Calculated properties

CuAl0.9Sc0.1O2 (R-3m), random alloy; HSE06 hybrid DFT; energy gap to the conduction band edge at the zone-boundary point k = (0.5, 0, 0.5): 3.67 eV; Ec(k ≈ (0.46, 0, 1.02)) − E_VBM: 3.79 eV
Cu2SiSe2.688S0.312 (No. 9), chemically disordered alloy; HSE06 hybrid DFT; energy gap to the conduction band edge at the zone-boundary point k = (0, 1, 0): 1.80 eV